Calculated properties

Crystal; Space group; Theory; Remark; Result
KPr(SeO4)2; P21/c; r²SCAN; -; average electron effective mass 0.67 mₑ
CrV3; R-3m; r²SCAN; -; "color coordinate L* 80; a* 0.00; yellowness (b*) -1; CIELAB chroma C* 1"
WPrN3; R3c; r²SCAN shifted to the HSE06 gap; 4f levels left out; "calculated energy difference ΔE (absorption onset minus band gap) 0.22 eV; threshold energy for direct absorption of 10 per micrometer 2.77 eV; linear absorption coefficient (direct transitions, 589 nm) 0.00 per μm; ideal solar cell efficiency η (thickness L = 0.5 μm, direct absorption) 12.9 %"
BiP2O6F; P42/mcm; r²SCAN+rVV10; -; calculated Eg^dir 4.85 eV
Ti0.35Si0.33Nb0.32O2.16 glass; -; r²SCAN+rVV10; "a learned potential made the glass; this method failed its lab check; its conductivities tend to be low"; κAF at 600 K 0.950 W/mK
Ir3RuO8; Immm; r²SCAN; -; "optical absorption per unit volume of a small spherical particle in water between 400 and 700 nm 17 μm²/μm³; optical absorption per unit volume of a small spherical particle in water between 700 and 1350 nm 14 μm²/μm³"
Al2Ni4MnSi; R-3m; r²SCAN; -; "ρ_calc 6.66 g cm⁻³; E_compound − E_competing phases 65 meV/atom; E_coh 4.74 eV/atom; DOS at the Fermi level 0.42 per eV per atom"
ZnPdRh2Sc4; R-3m; r²SCAN; -; ρλ along the worst axis 12.1 ×10⁻¹⁶ Ω m²
SnNiIn; P42/mmc; PBEsol; -; "C33 147.0 GPa; C44 29.68 GPa; VRH Poisson's ratio 0.311; longitudinal sound speed in the polycrystalline material 4.038 km/s; transverse sound velocity vt of the polycrystalline aggregate 2.116 km/s; Debye temperature (elastic) 261.7 K"
PtFe5; R-3m; PBEsol; "not the ground state; without LO-TO splitting"; ω_max(Γ) 312 cm⁻¹
Pb6InLa; Fm-3m; r²SCAN; -; "G 12 GPa; modulus of elasticity in tension 34 GPa"
GaCu3Y2; Imm2; r²SCAN; -; "n(Y 4d) per atom summed over filled states 2.1; mean energy of the filled yttrium 4d states measured from the Fermi level -2.20 eV; n(Cu 3d) per atom summed over filled states 9.7; mean energy of the filled copper 3d states measured from the Fermi level -3.30 eV; n(Ga 4s) per atom summed over filled states 1.3; mean energy of the filled gallium 4s states measured from the Fermi level -6.62 eV"